Calculated properties

crystal	space group	method	remark	result
Fe-Ni-Ag compound FeNi$_{12}$Ag$_3$	P4/mmm	HSE06	doubtful: the cells may be in different spin or electronic states, so their differences needn't come from the stated change; another spin order may be lower	total spin moment 11.94 μB/formula unit
V-Ni-Pd compound VNiPd	Pmmn	r2SCAN	-	total spin moment 0.00 μB per formula unit
radium copper oxide RaCu$_2$O$_4$	P4/mnc	r2SCAN+U	-	total spin moment 0.00 μB/formula unit
nickel aluminum selenide Ni$_2$Al$_5$Se$_2$	R-3m	r2SCAN	-	magnetic moment per formula unit 0.00 μB
Mn-Co-Pt-Ni compound Mn$_2$Co$_2$PtNi$_3$	C2/m	PBEsol	not the ground state	net magnetic moment 0.00 μB/formula unit
β-triboron silicide	-	r2SCAN+rVV10	-	net moment 0.00 μB/formula unit
V-Pd-Cu compound V$_2$Pd$_6$Cu	Fmmm	r2SCAN	-	net magnetic moment 0.00 μB per formula unit
Yb2Se3	Fddd	r2SCAN+rVV10	-	total magnetic moment per formula unit 0.00 μB
tantalum manganese ruthenium arsenide TaMn$_6$RuAs$_2$	P4mm	r2SCAN	the magnetic order is undecided	total spin moment per formula unit 0.54 μB
orthoferrite TmFeO$_3$	-	RPBE	in its own antiferromagnetic order; 4f moments left out	total spin moment 0.00 μB per formula unit
Bi$_2$BrSe$_4$Tm	P4/mmm	PBEsol	another spin order may be lower	total spin moment 1.67 μB/formula unit
NiSi2	Fm-3m	r2SCAN	-	net moment per formula unit 0.00 μB
lithium manganese bromide LiMnBr$_4$	I-4	PBEsol	-	net magnetisation per formula unit 0.00 μ_B
gadolinium indium oxide GdIn$_3$O$_6$	P2$_1$2$_1$2$_1$	r2SCAN	the magnetic order is undecided	magnetic moment per formula unit 0.00 μB
Pd-Co compound PdCo$_4$	C2/m	optB86b-vdW	another spin order may be lower	magnetic moment 6.93 μB per formula unit
lanthanum niobium oxide LaNb$_2$O$_6$	C2/m	r2SCAN	-	total magnetic moment 0.00 μB per formula unit
Li3Mn4CuP4	P-42m	r2SCAN	-	net magnetisation 0.00 μB per formula unit
CeRhAs	Pnma	rVV10	-	magnetic moment 0.00 μB/formula unit
BNiO$_5$Sb	C2/c	r2SCAN+U	-	magnetic moment 0.00 μB/formula unit
HS$_2$Sc	R3m	r2SCAN	-	net magnetic moment 0.00 μB/formula unit
rubidium lead thorium fluoride RbPbThF$_7$	P2$_1$/m	r2SCAN	-	net magnetisation 0.00 μB per formula unit
Cd-In compound CdIn$_3$	Pm-3m	r2SCAN	-	magnetic moment 0.00 μB per formula unit
AlBeGeN$_3$	P2$_1$	HSEsol	-	total magnetic moment per formula unit 0.00 μB
Cr-Mn-Fe-Ni compound CrMnFeNi$_5$	Immm	SOGGA	doubtful; another spin order may be lower	net magnetisation 5.52 μB per formula unit